Simulation summary

Mg2Pb2SSe3 in P3m1, on the lattice of Mg2Hg2SSe3 by DFT-PBEsol -> theoretical smallest direct gap 1.028 eV
Y3Cu2Ga4 in C2/m, monoclinic by DFT-r2SCAN -> plasma frequency 3.57 eV, rms Fermi velocity 4.86 ×10⁵ m/s, resistivity times mean free path 20.0 ×10⁻¹⁶ Ω m², lowest plasma frequency 3.18 eV, highest plasma frequency 4.12 eV, resistivity times mean free path along best axis 15.1 ×10⁻¹⁶ Ω m²
CrXeF6 in P21/c by r2SCAN+U+rVV10 -> sizes of spin moments (with spin-orbit coupling, Cr) 1.56 μB
La2AsTe in P4/mmm, tetragonal by DFT (LDA) -> density of states within about 0.4 eV of the Fermi level 0.499 states/eV per atom